formula  space group  functional  result
LuWO4  P2/c  DFT (PBEsol)  cell volume V 140.0 Å³; number of atoms in the cell 12
HfTe3  P21/m  r2SCAN+rVV10  conventional cell volume (Z = 2) 233.0 Å³
Nb2CGe MAX phase  P6_3/mmc  r2SCAN+SOC  cell volume V (8 atoms) 114.9 Å³; volume per atom 14.36 Å³
NiBi2O6  P4_2/mnm  r2SCAN+rVV10  unit cell volume (18 atoms) 223.6 Å³
CdZrO2Br2  P4mm  PBE+D3(BJ)  volume of the conventional unit cell 114.1 Å³; number of atoms in the cell 6
Cd3La2Ca  P4/mmm  r2SCAN meta-GGA  conventional cell volume 178.0 Å³; number of atoms in the cell 6; volume per atom 29.67 Å³
SrTl  Pm-3m  PET-OMAD-S (machine-learned potential)  conventional cell volume 65.34 Å³; number of formula units Z 1; volume per atom 32.67 Å³
BaCaSr2Zn2Bi4  Cm  PET-OMat-S+D3(BJ) (machine-learned potential)  volume of the unit cell 656.2 Å³; number of formula units Z 2; volume per atom 32.81 Å³
Bi2Ca5O2  P4/mmm  SOGGA11  cell volume V (Z = 1) 231.5 Å³
rock salt CrN  Fm-3m  HSE06 hybrid DFT  cell volume 71.04 Å³; number of atoms in the cell 8
Ca4O3  P4/nmm  r2SCAN meta-GGA  unit cell volume 1201 Å³; number of formula units Z 10
Ir2TaMg  I4/mmm  r2SCAN meta-GGA  unit-cell volume (Z = 2) 123.1 Å³
B6PBi3Sb2  P3m1  DFT-LDA  conventional cell volume (Z = 1) 215.3 Å³
InAuLa2  P4/mmm  r2SCAN meta-GGA  unit cell volume (4 atoms) 115.4 Å³
K4CdZnSn2  C2/m  DFT (PBEsol)  unit cell volume 561.7 Å³; number of formula units Z 2
TlC3ON3  C2/c  r2SCAN meta-GGA  volume of the conventional unit cell 1021 Å³; number of formula units Z 8
ordered MgS0.5Se0.25Te0.25  Amm2  HSE06 hybrid DFT  cell volume 417.6 Å³; number of atoms in the cell 16
GaCsHP3O10  P2/c  r2SCAN meta-GGA  unit cell volume 464.0 Å³; number of formula units Z 2; volume per atom 14.50 Å³
AlTlS2  P63/mmc  DFT-LDA  cell volume 157.4 Å³; number of atoms in the cell 8; volume per atom 19.68 Å³
ZrSi5C4Ge2  P3m1  r2SCAN meta-GGA  conventional cell volume 170.8 Å³; number of formula units Z 1; volume per atom 14.23 Å³
Nb3Hf3CN5  P4mm  rev-vdW-DF2  unit-cell volume 136.2 Å³; number of atoms in the cell 12
ordered In0.2Ga0.8As0.2Sb0.8  R3m  DFT (PBE)  cell volume V (hexagonal axes) 901.3 Å³; number of atoms in the cell 30; volume per atom 30.04 Å³
Si3GeSn2  P3m1  MACE-MPA-0 (machine-learned potential)  unit cell volume 306.4 Å³; number of atoms in the cell 12
AlPt3  P4/mbm  r2SCAN meta-GGA  unit cell volume 236.0 Å³; number of formula units Z 4